Simulation summary

La3Mg2Pd3 (P63/mcm) by DFT-r2SCAN => nearest neighbours (La–Pd) 2.85 Å, nearest neighbours (Mg–Mg) 3.00 Å
Rb2NaAlAs2 (Ibam, #72) by r2SCAN+rVV10 => nearest neighbours (Al–As) 2.54 Å, nearest neighbours (Na–As) 2.95 Å, nearest neighbours (Rb–As) 3.46 Å
Zr5Ni2Pt (I4/mcm, #140) by DFT-r2SCAN => nearest neighbours (Ni–Ni) 2.43 Å, nearest neighbours (Zr–Ni) 2.61 Å, nearest neighbours (Zr–Pt) 2.84 Å
Ba3ZrS5 (I4/mcm, #140) by r2SCAN+rVV10 => nearest neighbours (Zr–S) 2.37 Å, nearest neighbours (Ba–S) 3.06 Å
BiCdO2F (P2_1/m, #11) by r2SCAN+rVV10 => nearest neighbours (Bi–O) 2.07 Å, nearest neighbours (Cd–F) 2.15 Å
La3GaAl3 (C2/m, #12) by DFT-r2SCAN => nearest neighbours (Al–Al) 2.64 Å, nearest neighbours (Ga–Al) 2.64 Å, nearest neighbours (La–Al) 3.23 Å
CeSmO2Cl2 (P4mm) by r2SCAN+U => nearest neighbours (Sm–O) 2.32 Å, nearest neighbours (Ce–O) 2.35 Å, nearest neighbours (Sm–Cl) 3.09 Å
Ba6Au3Br2 (C2/m, #12) by DFT-r2SCAN => nearest neighbours (Ba–Au) 3.27 Å, nearest neighbours (Ba–Br) 3.50 Å
Ti6NbSb (Amm2, #38) by DFT-r2SCAN => nearest neighbours (Ti–Ti) 2.73 Å, nearest neighbours (Ti–Nb) 2.78 Å, nearest neighbours (Ti–Sb) 2.88 Å
Fr2US3 (C2/m, #12) by r2SCAN+rVV10 => nearest neighbours (U–S) 2.75 Å, nearest neighbours (Fr–S) 3.31 Å
Mg2NiSbO6 (P21/m) by r2SCAN+U => nearest neighbours (Ni–O) 1.89 Å, nearest neighbours (Sb–O) 1.94 Å, nearest neighbours (Mg–O) 1.99 Å
C11H16N4O (P-1, #2) by r2SCAN+rVV10 => nearest neighbours (H–O) 0.98 Å, nearest neighbours (C–H) 1.08 Å, nearest neighbours (C–N) 1.34 Å, nearest neighbours (N–N) 1.35 Å
Sr4AsI5 (C2/m, #12) by r2SCAN+rVV10 => nearest neighbours (Sr–As) 3.07 Å, nearest neighbours (Sr–I) 3.25 Å
Ca2YGaTe5 (Cmc2_1, #36) by r2SCAN+rVV10 => nearest neighbours (Ga–Te) 2.55 Å, nearest neighbours (Y–Te) 3.01 Å, nearest neighbours (Ca–Te) 3.19 Å
Sr2YbCu2O4Cl2 (I4/mmm, #139) by r2SCAN+U => nearest neighbours (Cu–O) 1.97 Å, nearest neighbours (Yb–O) 2.46 Å, nearest neighbours (Sr–O) 2.63 Å, nearest neighbours (Cu–Cl) 2.98 Å
TlRuH2F8 (C2/m, #12) by r2SCAN+rVV10 => nearest neighbours (H–F) 0.95 Å, nearest neighbours (Ru–F) 1.87 Å, nearest neighbours (Tl–F) 2.81 Å
Lu2ZrO5 (Cmcm, #63) by DFT-r2SCAN => nearest neighbours (Zr–O) 2.02 Å, nearest neighbours (Lu–O) 2.13 Å
ScZr3Co8 (R3m, #160) by DFT-r2SCAN => nearest neighbours (Co–Co) 2.45 Å, nearest neighbours (Zr–Co) 2.85 Å, nearest neighbours (Sc–Co) 2.86 Å
Y3RhPd2 (Cmmm, #65) by DFT-r2SCAN => nearest neighbours (Y–Rh) 2.96 Å, nearest neighbours (Y–Pd) 2.99 Å
Ba2MgAl (Cmcm) by DFT-r2SCAN => nearest neighbours (Mg–Al) 2.90 Å, nearest neighbours (Ba–Ba) 3.69 Å
NaRuO2F2 (P2_1/c, #14) by DFT-r2SCAN => nearest neighbours (Ru–O) 1.86 Å, nearest neighbours (Ru–F) 1.97 Å, nearest neighbours (Na–F) 2.17 Å
HSCl7 (P-1, #2) by r2SCAN+rVV10 => nearest neighbours (H–Cl) 1.35 Å, nearest neighbours (S–Cl) 2.01 Å, nearest neighbours (Cl–Cl) 2.15 Å
ScMgPt (Pnma, #62) by DFT-r2SCAN => nearest neighbours (Mg–Pt) 2.68 Å, nearest neighbours (Sc–Pt) 2.77 Å
KNa4BiO5 (C2/m, #12) by DFT-r2SCAN => nearest neighbours (Bi–O) 2.10 Å, nearest neighbours (Na–O) 2.29 Å, nearest neighbours (K–O) 2.57 Å